Computed values

The (010) surface of ZrTiSi2 [P21/m] (5.5 Å film) was studied in r²SCAN, where its work function Φ equals 3.89 eV.
the C1 N1 Ti2(11-20) surface [R-3m, No. 166] (4.5 Å film) was studied in r²SCAN, where its work function Φ equals 3.69 eV.
Within GGA-PBE, the tetragonal GeAs(1 0 0) surface (13.1 Å film) is found to have a work function Φ of 4.78 eV.
A (100) thin film of Au3 In1 (about 7 Å thick) was studied in GGA-PBEsol, where its work function Φ equals 4.88 eV.
Experimentally, TaSi2 (P6222) has a work function of 4.71 eV (298 K). Within GGA-PBEsol, the (001) surface of TaSi2 [Fddd] (13.0 Å film) is found to have a work function Φ of 4.38 eV.
Within r²SCAN, the 1H-CaAlSi(11-20) surface (10.5 Å film) is found to have a work function Φ of 4.18 eV.
the Nb1 P1(1 1 0) surface [I41md, No. 109] (3.5 Å film) was studied in r²SCAN, where its work function Φ equals 4.28 eV.
Within GGA-PBE, the Pb5 Rb2 Rh3(0001) surface [R-3m, No. 166] is found to have a work function Φ of 1.49 eV.
the lacunar spinel V4GaS8(0 0 1) surface [F-43m, No. 216] (9.6 Å film) was studied in r²SCAN (remark: doubtful), where its work function Φ equals 5.26 eV.
The (010) surface of PtNiCu2 [C2/m] (7.9 Å film) was studied in GGA-PBEsol, where its work function Φ equals 4.80 eV.
Within GGA-PBE, the (111) surface of Pa3Sb [Pm-3m] is found to have a work function Φ of 3.40 eV.
The (100) surface of RhGe [Pnma] (5.7 Å film) was studied in GGA-PBEsol, where its work function Φ equals 4.80 eV.
In the lab, In (I4/mmm) shows a work function of 4.15 eV (polycrystal). Within GGA-PBEsol, the In(1 1 0) surface [I4/mmm, No. 139] (21.9 Å film) is found to have a work function Φ of 4.03 eV.
Within GGA-PBE, the Ga1 Th2(2 1 1) surface [I4/mcm, No. 140] is found to have a work function Φ of 3.47 eV.
Within rev-vdW-DF2, the Ge1 Pd2 Si1(1 0 0) surface [Pmn21, No. 31] (3.5 Å film) is found to have a work function Φ of 4.93 eV.
Experiment gives Mo (Im-3m) a work function of 4.36 eV. the Mo(3 1 1) surface (3.8 Å film) was studied in GGA-PBEsol, where its work function Φ equals 4.27 eV.